{"compound": "rhombohedral TaAl2B6", "space_group": "R-3m", "method": "PBE", "remark": "doubtful: the cell and its end members may not have kept one structure", "excess enthalpy over a mechanical mixture of P6/mmm AlB2 and P6/mmm TaB2 [meV per atom]": 24.76}